Computed values

1. antipovite (Cu5O10P2): r2SCAN+U+rVV10 cell volume V (17 atoms) 183.4 Å³
2. ZrAg2Cs2Te4 (C222, #21): HSE06+D3 cell volume 616.7 Å³, number of formula units Z 2
3. PaCrBa2O6 (P4/mbm, #127): r²SCAN unit cell volume (20 atoms) 294.2 Å³
4. CuAg3F8 (R-3m, #166): PBEsol cell volume (hexagonal axes, 36 atoms) 449.7 Å³
5. MgCu2SiSe2S2 (C2, #5): HSE06 unit-cell volume (16 atoms) 328.0 Å³
6. Bi2CrO5 (Cmc21): PBE+U unit cell volume 488.0 Å³, number of atoms in the cell 32
7. RhNb (P6_3/mmc, #194): r²SCAN cell volume V (Z = 2) 71.10 Å³
8. Rh2LaB2N (I4/mmm, #139): r²SCAN unit cell volume (Z = 2) 151.0 Å³, volume per atom 12.58 Å³
9. CuMo (P4/mmm, #123): PET-MAD-S 1.6 (machine-learned potential) cell volume V 27.43 Å³, number of atoms in the cell 2
10. LiCuClBr (P3m1): PBE+U+SOC unit cell volume 90.60 Å³, number of formula units Z 1, volume per atom 22.65 Å³
11. AgKF4 (Cmcm, #63): HSE06 unit-cell volume 436.1 Å³, number of atoms in the cell 24
12. AlPd2Mg6 (P-3m1, #164): r²SCAN volume of the conventional unit cell 162.0 Å³, number of atoms in the cell 9, volume per atom 17.99 Å³
13. Co2MgP2 (I4/mmm, #139): r2SCAN+rVV10 unit cell volume 126.0 Å³, number of atoms in the cell 10
14. AgLiH2 (R-3m, #166): PBEsol unit cell volume (hexagonal axes) 121.5 Å³, number of atoms in the cell 12, volume per atom 10.12 Å³
15. YWN3 (C2/c): HSE06 unit-cell volume 609.9 Å³, number of formula units Z 8
16. BeMg4S5 (R3m): r²SCAN conventional cell volume (hexagonal axes) 628.0 Å³, number of atoms in the cell 30, volume per atom 20.93 Å³